At the a learned potential, harmonic, at constant volume, without any electrons' part, on a structure that the potential relaxed and DFT didn't level, Zr2AsN2 (P-3m1, trigonal) shows a constant-volume heat capacity CV at 298 K (MLIP, harmonic approximation) of 99.0 J/(mol K).
According to PET-OMat, harmonic, at constant volume, on a structure that the potential relaxed and DFT didn't, the gadolinium indium oxide GdIn2O4 (R3m, rhombohedral) has a constant-volume heat capacity CV at 298 K (MLIP, harmonic approximation) of 147.7 J/(mol K).
According to a learned potential, harmonic, at constant volume, without any electrons' part, on a structure that the potential relaxed and DFT didn't, the scandium magnesium oxide Sc3MgO (Pm-3m, cubic) (element: Sc) has a constant-volume heat capacity CV at 298 K (MLIP, harmonic approximation) of 110.5 J/(mol K).
At the PET-MAD, harmonic, at constant volume, on a structure that the potential relaxed and DFT didn't level, the copper palladium telluride CuPdTe3 (P-3m1, trigonal) shows a constant-volume heat capacity CV at 298 K (MLIP, harmonic approximation) of 120.5 J/(mol K).
According to PET-MAD, harmonic, at constant volume, on a structure that the potential relaxed and DFT didn't, Sn2SiO4 (P2/c, monoclinic) has a constant-volume heat capacity CV at 298 K (MLIP, harmonic approximation) of 132.3 J/(mol K).
At the a learned potential, harmonic, at constant volume, without any electrons' part, on a structure that the potential relaxed and DFT didn't level, the gallium boride Ga7B3 (P21/m, monoclinic) shows a constant-volume heat capacity CV at 298 K (MLIP, harmonic approximation) of 200 J/(mol K).
According to a learned potential, harmonic, at constant volume, on a structure that the potential relaxed and DFT didn't, Ba5OS4 (R-3m, rhombohedral) has a constant-volume heat capacity CV at 298 K (MLIP, harmonic approximation) of 238 J/(mol K).
According to PET-MAD, harmonic, at constant volume, on a structure that the potential relaxed and DFT didn't, the strontium ruthenium silicide SrRu2Si (Cmcm, orthorhombic) has a constant-volume heat capacity CV at 298 K (MLIP, harmonic approximation) of 92.4 J/(mol K).
At the PET-MAD, harmonic, at constant volume, on a structure that the potential relaxed and DFT didn't level, the silver platinum selenide Ag4PtSe3 (P-3, trigonal) shows a constant-volume heat capacity CV at 298 K (MLIP, harmonic approximation) of 192.8 J/(mol K).
According to PET-MAD, harmonic, at constant volume, on a structure that the potential relaxed and DFT didn't, RhTiS3 (P21/m) has a constant-volume heat capacity CV at 298 K (MLIP, harmonic approximation) of 111.0 J/(mol K).
According to a learned potential, harmonic, at constant volume, without any electrons' part, on a structure that the potential relaxed and DFT didn't, Ba3Nb2S7 (I4/mmm) has a constant-volume heat capacity CV at 298 K (MLIP, harmonic approximation) of 276 J/(mol K).
According to PET-OMat, harmonic, at constant volume, on a structure that the potential relaxed and DFT didn't, the strontium manganese tungsten oxide SrMnWO6 (P312, trigonal) has a constant-volume heat capacity CV at 298 K (MLIP, harmonic approximation) of 169.2 J/(mol K).